Calculated properties

formula, space group, functional, result
AgZn3Pd(PO4)3, No. 15, r2SCAN+rVV10, volume of the conventional unit cell 881.6 Å³; number of atoms in the cell 80; volume per atom 11.02 Å³
CaPt4Bi12 intermetallic, No. 204, r2SCAN+rVV10, unit cell volume 974.1 Å³; number of atoms in the cell 34; volume per atom 28.65 Å³
Ir5Au intermetallic, No. 65, DFT (PBEsol), unit cell volume (12 atoms) 174.8 Å³
ScGeTe4, Cmc21, r2SCAN+rVV10, unit-cell volume 713.5 Å³; number of formula units Z 4
yttrium gallium aluminum arsenide (YGa15Al16As32), No. 121, r2SCANh, volume of the conventional unit cell (Z = 2) 2947 Å³
cobalt molybdenum nitride (CoMoN2), No. 186, DFT (r2SCAN), unit-cell volume 82.27 Å³; number of formula units Z 2
ordered Ga1.5Al0.5BN3, No. 187, PBE+D3(BJ), unit cell volume (12 atoms) 162.7 Å³; volume per atom 13.56 Å³
barium lutetium oxide (Ba3Lu2O6), No. 139, DFT (r2SCAN), volume of the unit cell (22 atoms) 395.8 Å³